| Formula | Space group | Theory | Result |
|---|---|---|---|
| orthorhombic Fe2 Ni7 Pd3 | Cmmm | EAM (force field) | volume of the unit cell (24 atoms) 292.2 Å³ |
| cubic Ba3 O5 Sn1 | P$\bar{4}$3m | OFR2 | volume of the unit cell (9 atoms) 181.3 Å³; volume per atom 20.15 Å³ |
| hexagonal C1 Ga1 Re2 | P6$_3$/mmc | r2SCAN meta-GGA | volume of the unit cell 99.78 Å³; number of formula units Z 2 |
| Ti2Ag | I4/mmm | DFT (PBEsol) | volume of the unit cell (6 atoms) 99.60 Å³ |